When Hg₃Be₃Se₄Te₂ in P3m1 is calculated with r2SCAN, the unit cell volume (12 atoms) is 297.9 Å³. When PbHg2ZnTe4 in P-4m2 is calculated with MS-B86bl, the unit-cell volume is 292.4 Å³ and the number of formula units Z is 1. We ran PBE on NbVSi₄ in P2 and found that its volume of the unit cell (Z = 3) is 249.5 Å³ and its volume per atom is 13.86 Å³. We ran LAK on CsNaHgO₂ in I4mm and found that its volume of the unit cell (10 atoms) is 250.2 Å³ and its volume per atom is 25.02 Å³. When CsRbCdZn₂O₄ in Cm is calculated with r2SCAN, the unit cell volume (18 atoms) is 302.3 Å³. When ordered CdS₀.₂Te₀.₈ in Cm is calculated with PET-OMAD-S (machine-learned potential), the unit cell volume (20 atoms) is 644.2 Å³. When Ti₃WIr₄ in I4/mmm is calculated with r2SCAN, the unit cell volume is 238.1 Å³ and the number of formula units Z is 2. When MoSeTe in Cm is calculated with LDA, the unit-cell volume (Z = 8) is 536.0 Å³ and the volume per atom is 22.33 Å³. We ran r2SCAN on ordered BeZn₀.₅Cd₀.₅Se₂ in Pc and found that its cell volume V is 335.9 Å³ and its number of atoms in the cell is 16. We ran EAM (force field) on Fe₃CoPdNi in Amm2 and found that its cell volume V (12 atoms) is 145.5 Å³ and its volume per atom is 12.12 Å³. When Sb₂TeSe₂ in R-3m is calculated with HSE06+D3, the cell volume V (hexagonal axes, 15 atoms) is 403.6 Å³. When BaWF₆ in Fm-3m is calculated with r2SCAN, the volume of the conventional unit cell is 755.5 Å³ and the number of atoms in the cell is 32.